Calculated properties

SrBiO5N [Cm, no. 8] was studied in r2SCAN, where its maximum longitudinal piezoelectric stress coefficient equals 0.21 C/m2, its maximum longitudinal piezoelectric strain constant equals 2.2 pC/N, its highest piezoelectric d constant for shear deformation equals 4.2 pC/N, its magnitude of the hydrostatic piezoelectric coefficient d_h equals 2.3 pC/N, its maximum g_33 over all directions equals 24.8 mV m/N and its largest electromechanical coupling k_t² equals 0.6 %. γ-Hf(H2PO4)(PO4)·2H2O was studied in r2SCAN+rVV10 and r2SCAN, where its maximum longitudinal piezoelectric stress coefficient equals 0.16 C/m2.